DFT results

formula & space group & method & result \\
\hline
K$_{3}$Rb$_{3}$Te$_{4}$Se$_{2}$ & P-62m, no. 189 & r2SCAN+rVV10 & Te 5p orbital occupancy per atom 4.8; occupied Te 5p band center relative to the valence band maximum -1.54 eV; Se 4p orbital occupancy per atom 4.8; occupied Se 4p band center relative to the valence band maximum -2.00 eV \\
(211)-oriented SnRu$_{4}$Sc$_{3}$ surface & P4/mmm, no. 123 & DFT (r2SCAN) & work function φ 3.53 eV \\